| compound | functional | remark | ΔE vs. fluorite phase [meV/atom] |
|---|---|---|---|
| cotunnite-type CaF2 | sX-LDA | doubtful: it includes the strain energy of another functional's geometry | 40.26 |